Compound & Symmetry & System & Theory & Remark & Result \\
\hline
wurtzite GaN & P63mc & Be on Ga's site next to Li on Ga's site & r²SCAN & the host may rearrange around Be_Ga–Li_Ga(0) & (0/2-) defect level above the top of the valence band 0.39 eV \\
R3̄m CaCN₂(011̄2)/F4̄3m ZnS(110) & - & - & r2SCAN+rVV10 & - & work of separation 1.03 J/m²; minimum interfacial distance 2.16 Å; potential step due to the interface dipole -2.17 eV \\
tetragonal BiCdFSr & No. 129 & +2% uniaxial strain along [110] & PBEsol & - & calculated band gap 0.36 eV \\
hexagonal AsPRb₂Zn₂ & No. 187 & point defect C_As, in the growth that favours it most & r2SCAN+rVV10 with HSE06 band edges & - & E_f(q = 0, E_F = E_VBM) 3.05 eV; E_f(q = -1, E_F = E_VBM) 3.19 eV \\